According to r2SCAN+rVV10, SrZnSb (strontium zinc antimonide) (C2/m) (at a temperature of 300 K) has a median mean free path (MFP) of heat-conducting phonons of 27 nm, a v_median of heat-carrying phonons of 2.0 km/s and a median τ of heat-carrying phonons of 11 ps.
At the r2SCAN+rVV10 level, Cm(NO3)(SO4)·3H2O (P21/m) shows an electron effective mass for density of states calculations of 6.6 m₀, a Nc at 300 K of 4.3e+20 cm⁻³, a spacing of the two lowest conduction bands in the spin channel of the CBM of 0.16 eV, a hole effective mass mp* of 27 m₀, a hole DOS mass mdh of 15 m₀ and a NV (300 K) of 1.5e+21 cm⁻³.
At the HSE06 level, the (11-20) surface of Cd4SeS3 (R3m) (ending in Cd4SeS3 over Cd4SeS3, from the bulk band edges) shows a surface EA of 4.61 eV.
According to r2SCAN+rVV10, B48N39C13 glass (3.109 g/cc) (remark: a learned potential made the glass; the glass is under strong stress) has a vibrational specific heat (harmonic, T = 500 K) of 1.32 J/(g K) and a vibrational specific heat (harmonic, T = 600 K) of 1.49 J/(g K).
At the HSE06 + SOC level, negative charge carriers (e⁻) in silicon phosphide (R-3m) shows a maximum power factor divided by relaxation time at 300 K with a Seebeck coefficient magnitude of at least 100 μV/K of 28 ×10¹⁰ W/(m K² s).
According to r2SCAN, TaVSi (tantalum vanadium silicide) (P-62m) has a bulk modulus B0 of 208 GPa.
At the r2SCAN level, cadmium diarsenide (P43212) shows a magnetic moment of 0.00 μB per atom.
According to r2SCAN, the (130) surface plane of RhIrO4 (rhodium iridium oxide) (Cmmm) has an E_surf of 1.88 J/m².
At the HSEsol level, NaCaHgSb (sodium calcium mercury antimonide) (F-43m) shows a calculated lowest direct band-gap energy E_dir of 0.642 eV.
According to r2SCAN, the Hf-Fe-Ru compound Hf4FeRu3 (Pmmm) has a Fe-site μ_spin magnitude (incl. SOC) of 1.08 Bohr magnetons.
At the r2SCAN+rVV10 level, a NiSi (111)/GeSb2Te4 (0001) stack shows a shortest film–substrate distance of 2.41 Å and an interface dipole potential step ΔV of 0.140 eV.
At the r2SCAN + SOC level, negative charge carriers (e⁻) in C2H6KN4O4P (Fdd2) (remark: The electrons are so heavy that they may hop rather than move in bands, which the calculation assumes) shows a maximum power factor divided by relaxation time at 300 K of 7.8 ×10¹⁰ W/(m K² s), a maximum power factor divided by relaxation time at 600 K of 10 ×10¹⁰ W/(m K² s) and a maximum power factor divided by relaxation time at 900 K of 11 ×10¹⁰ W/(m K² s).